DFT results

Sr$_{2}$Ge$_{2}$Bi (space group No. 127) by r²SCAN+rVV10 → shear modulus 29.0 GPa, Young's modulus 72.1 GPa, Poisson ratio 0.24, density 6.19 g/cm³, hydrostatic bulk modulus 46.8 GPa, universal anisotropy index 0.13